First-principles data

| compound | symmetry | theory | result | experiment |
|---|---|---|---|---|
| half-Heusler MgAuSn | - | PBEsol, harmonic | S_vib (298 K, PBEsol) 117.9 J/(mol K); lowest cell-doubling zone-boundary phonon frequency from PBEsol (imaginary frequencies given as negative) 48 cm^-1; ω_max(Γ) (PBEsol, no NAC) 210 cm^-1; average phonon frequency (PBEsol) 136 cm^-1; ZPE (PBEsol) 25.3 meV atom⁻¹; ω_upper/ω_lower for the first phonon band gap (PBEsol, 1 if none) 1.07 | - |
| WGe2 | I4/mmm | PBEsol, harmonic | S_vib (298 K, PBEsol) 94.2 J/(mol K); lowest cell-doubling zone-boundary phonon frequency from PBEsol (imaginary frequencies given as negative) 100 cm^-1; ω_max(Γ) (PBEsol, no NAC) 267 cm^-1; average phonon frequency (PBEsol) 173 cm^-1; ZPE (PBEsol) 32.3 meV atom⁻¹; ω_upper/ω_lower for the first phonon band gap (PBEsol, 1 if none) 1 | - |
| Ir2ZnAl | P4/mmm | PBEsol, harmonic | S_vib (298 K, PBEsol) 122.4 J/(mol K); lowest cell-doubling zone-boundary phonon frequency from PBEsol (imaginary frequencies given as negative) 75 cm^-1; ω_max(Γ) (PBEsol, no NAC) 369 cm^-1; average phonon frequency (PBEsol) 195 cm^-1; ZPE (PBEsol) 36.3 meV atom⁻¹; ω_upper/ω_lower for the first phonon band gap (PBEsol, 1 if none) 1.15 | - |
| BaCuSb | P63/mmc | PBEsol, harmonic | S_vib (298 K, PBEsol) 133.2 J/(mol K); lowest cell-doubling zone-boundary phonon frequency from PBEsol (imaginary frequencies given as negative) 37 cm^-1; ω_max(Γ) (PBEsol, no NAC) 173 cm^-1; average phonon frequency (PBEsol) 104 cm^-1; ZPE (PBEsol) 19.3 meV atom⁻¹; ω_upper/ω_lower for the first phonon band gap (PBEsol, 1 if none) 1 | - |
| ilmenite-type NiMnO3 | - | PBEsol, harmonic | S_vib (298 K, PBEsol) 74.0 J/(mol K); lowest cell-doubling zone-boundary phonon frequency from PBEsol (imaginary frequencies given as negative) 139 cm^-1; ω_max(Γ) (PBEsol, no NAC) 638 cm^-1; average phonon frequency (PBEsol) 401 cm^-1; ZPE (PBEsol) 74.6 meV atom⁻¹; ω_upper/ω_lower for the first phonon band gap (PBEsol, 1 if none) 1.03 | - |
| permingeatite (Cu3SbSe4) | - | PBEsol, harmonic | S_vib (298 K, PBEsol) 313.6 J/(mol K); lowest cell-doubling zone-boundary phonon frequency from PBEsol (imaginary frequencies given as negative) 38 cm^-1; ω_max(Γ) (PBEsol, no NAC) 208 cm^-1; average phonon frequency (PBEsol) 138 cm^-1; ZPE (PBEsol) 25.7 meV atom⁻¹; ω_upper/ω_lower for the first phonon band gap (PBEsol, 1 if none) 1.05 | standard entropy = 358 J/(mol K) (298 K, EMF) |
| vacancy-ordered double perovskite Cs2SnI6 | - | PBEsol, harmonic | S_vib (298 K, PBEsol) 542.7 J/(mol K); lowest cell-doubling zone-boundary phonon frequency from PBEsol (imaginary frequencies given as negative) 10 cm^-1; ω_max(Γ) (PBEsol, no NAC) 158 cm^-1; average phonon frequency (PBEsol) 63 cm^-1; ZPE (PBEsol) 11.7 meV atom⁻¹; ω_upper/ω_lower for the first phonon band gap (PBEsol, 1 if none) 1.19 | - |
| NaHF2 | Pnnm | PBEsol, harmonic | S_vib (298 K, PBEsol) 89.2 J/(mol K); lowest cell-doubling zone-boundary phonon frequency from PBEsol (imaginary frequencies given as negative) 53 cm^-1; ω_max(Γ) (PBEsol, no NAC) 1693 cm^-1; average phonon frequency (PBEsol) 511 cm^-1; ZPE (PBEsol) 95.0 meV atom⁻¹; ω_upper/ω_lower for the first phonon band gap (PBEsol, 1 if none) 2.09 | NaHF2 (R-3m): standard entropy = 90.9 J/(mol K) (298 K), highest zone-centre phonon = 1500 cm⁻¹ (A2u, HF2 asymmetric stretch, broad band, vibrational and neutron spectroscopy) |
| chalcopyrite CdSiAs2 | I-42d | PBEsol, harmonic | S_vib (298 K, PBEsol) 135.2 J/(mol K); lowest cell-doubling zone-boundary phonon frequency from PBEsol (imaginary frequencies given as negative) 39 cm^-1; ω_max(Γ) (PBEsol, no NAC) 380 cm^-1; average phonon frequency (PBEsol) 192 cm^-1; ZPE (PBEsol) 35.7 meV atom⁻¹; ratio of top to bottom frequency of the first phononic bandgap calculated with PBEsol (set to 1 when there is no gap) 1.61 | standard entropy = 150.8 J/(mol K) |
| TmRuGe | Pnma | PBEsol, harmonic | S_vib (298 K, PBEsol) 108.9 J/(mol K); lowest cell-doubling zone-boundary phonon frequency from PBEsol (imaginary frequencies given as negative) 50 cm^-1; ω_max(Γ) (PBEsol, no NAC) 241 cm^-1; average phonon frequency (PBEsol) 147 cm^-1; ZPE (PBEsol) 27.3 meV atom⁻¹; ω_upper/ω_lower for the first phonon band gap (PBEsol, 1 if none) 1.1 | - |
| Ba4BiAsO | I4mm | PBEsol, harmonic | S_vib (298 K, PBEsol) 337.4 J/(mol K); lowest cell-doubling zone-boundary phonon frequency from PBEsol (imaginary frequencies given as negative) 19 cm^-1; ω_max(Γ) (PBEsol, no NAC) 277 cm^-1; average phonon frequency (PBEsol) 105 cm^-1; ZPE (PBEsol) 19.5 meV atom⁻¹; ω_upper/ω_lower for the first phonon band gap (PBEsol, 1 if none) 1.33 | - |
| Heusler PrAg2In | - | PBEsol, harmonic | S_vib (298 K, PBEsol) 191.2 J/(mol K); lowest cell-doubling zone-boundary phonon frequency from PBEsol (imaginary frequencies given as negative) 11 cm^-1; ω_max(Γ) (PBEsol, no NAC) 141 cm^-1; average phonon frequency (PBEsol) 92 cm^-1; ZPE (PBEsol) 17.2 meV atom⁻¹; ω_upper/ω_lower for the first phonon band gap (PBEsol, 1 if none) 1.12 | - |
| KTb2CuS4 | Cmcm | PBEsol, harmonic | S_vib (298 K, PBEsol) 267.2 J/(mol K); lowest cell-doubling zone-boundary phonon frequency from PBEsol (imaginary frequencies given as negative) 25 cm^-1; ω_max(Γ) (PBEsol, no NAC) 332 cm^-1; average phonon frequency (PBEsol) 175 cm^-1; ZPE (PBEsol) 32.6 meV atom⁻¹; ω_upper/ω_lower for the first phonon band gap (PBEsol, 1 if none) 1.17 | - |
| elpasolite Cs2LiYCl6 | Fm-3m | PBEsol, harmonic | S_vib (298 K, PBEsol) 428 J/(mol K); lowest cell-doubling zone-boundary phonon frequency from PBEsol (imaginary frequencies given as negative) 35 cm^-1; ω_max(Γ) (PBEsol, no NAC) 281 cm^-1; average phonon frequency (PBEsol) 127 cm^-1; ZPE (PBEsol) 23.7 meV atom⁻¹; ω_upper/ω_lower for the first phonon band gap (PBEsol, 1 if none) 1.08 | - |